Simulation summary

According to r²SCAN+D3(BJ), trigonal HfSnTe6Zr [P312] (remark: without LO-TO splitting) has a top optical phonon of 191 cm⁻¹.

According to r²SCAN, AgBi2SbO6 [R3] (remark: elastically unstable) has an elastic constant (C11) of 147 GPa, an elastic constant (C12) of 152 GPa, an elastic constant (C13) of 37.6 GPa, an elastic constant (C33) of 70.3 GPa, an elastic constant (C44) of 21.2 GPa and an elastic constant (C14) of -3.1 GPa.

At the r²SCAN with HSE06 band edges level, a Si-on-N antisite (SiN) in beta-trisilicon tetranitride [P6_3/m] (site 2c at 1/3 2/3 0.25) (remark: further charges may be stable) shows an emission width at 300 K (hole capture at charge -1) of 0.61 eV.

According to r²SCAN, orthorhombic Au5Cr [Cmmm] has a shear modulus of 30 GPa and a Young's modulus of 84 GPa.